ScNi2IrB [P4/mmm, tetragonal] by r2SCAN -> atomic volume 12.5 Å3/atom
MnCo3Ga2 [P-3m1, trigonal] by PBEsol -> magnetic moment per atom 0.72 μB/atom
SrCd2Br6·8H2O [P21212, orthorhombic] by r²SCAN+rVV10 -> electric field gradient Vzz at Sr 3.24 ×10²¹ V/m², electric field gradient asymmetry η at the strontium nucleus 0.43, Sr quadrupolar coupling magnitude 23.9 MHz, frequency of the uppermost Sr NQR line 3.92 MHz, electric field gradient Vzz at Cd -2.10 ×10²¹ V/m², electric field gradient asymmetry η at the cadmium nucleus 0.41
LiPrO2 [P21/c, monoclinic] by r2SCAN -> atomic volume 12.7 Å3/atom
ScGa [Cmmm, orthorhombic] by r2SCAN -> largest on-site spin moment (sphere-integrated) 0.23 μB
TiFe4Ga [F-43m, cubic] by r²SCAN + SOC -> Ti orbital magnetic moment (spin quantization axis along a) -0.022 μB, Fe orbital magnetic moment (spin quantization axis along a) 0.039 μB
Al5InAs6 [P-31m, trigonal], -3% uniaxial strain along [1-100] by PBEsol -> wavenumber of the lowest-lying optical phonon at the Brillouin zone centre (negative if imaginary) 61.11 cm⁻¹
C24H22O4 [P-1, triclinic] by r²SCAN+rVV10 -> distance between the nearest carbon and hydrogen atoms 1.08 Å, distance between the nearest carbon and oxygen atoms 1.23 Å, first-neighbor distance r(C–C) 1.38 Å
La3Cu3Bi4 [I-43d, cubic], La-on-Cu antisite defect (La_Cu), in the growth that favours it most by r²SCAN+rVV10 with HSE06 band edges (remark: further charges may be stable) -> ΔEf(q = +2) with the Fermi energy at the VBM 4.64 eV
RbCuAuBr6 [P1, triclinic] by HSE06 -> calculated band gap Eg 1.87 eV
La2Au3ZnGa4 [P-4m2, tetragonal] by r2SCAN -> bulk modulus 97 GPa
Zr5GaSn3 [P63/mcm] by r2SCAN -> volumetric mass density 7.59 g/cm^3, decomposition energy (negative if stable) -62 meV atom⁻¹, cohesive energy 5.29 eV/atom, electronic density of states at the Fermi level N(EF) 0.62 per eV per atom
Y2TiPt4Si3 [P-4m2, tetragonal] by r2SCAN -> formation energy per atom -1.17 eV/atom
SrZn2P2 [P-3m1, trigonal], electrons in the conduction band by HSE06 + SOC -> 600 K Seebeck coefficient when doped to 1e+18 carriers per cubic centimeter -616 μV/K, 600 K Seebeck coefficient when doped to 1e+19 carriers per cubic centimeter -418 μV/K, 600 K Seebeck coefficient when doped to 1e+20 carriers per cubic centimeter -228 μV/K, 600 K Seebeck coefficient when doped to 1e+21 carriers per cubic centimeter -84 μV/K
ThNI (thorium nitride iodide) [P4/nmm, tetragonal] by MACE-MPA-0+D3(BJ) (machine-learned potential) (remark: without LO-TO splitting) -> ω_max(Γ) 510 cm⁻¹
B3N3H3F3 [R-3c, rhombohedral] by r²SCAN + SOC -> r2SCAN+SOC band gap 6.04 eV